C$_6$H$_8$Ag$_2$N$_4$O$_6$S [P$\bar{1}$]
functional: HSE06 hybrid DFT
calculated band gap: 2.63 eV

C$_8$H$_{18}$Cl$_2$N$_2$PtS$_2$ [P$\bar{1}$]
functional: r2SCAN+rVV10
mean Bader basin volume (N): 13.2 Å³
mean Bader basin volume (H): 6.1 Å³
mean Bader basin volume (Pt): 19.9 Å³
mean Bader basin volume (C): 9.4 Å³
mean Bader basin volume (S): 25.7 Å³
mean Bader basin volume (Cl): 30.5 Å³